DFT results

Compound	Symmetry	Theory	Conventional cell volume [Å³]	Number of atoms in the cell
S3SeTiV	Cm, no. 8	r2SCAN+rVV10	230.5	12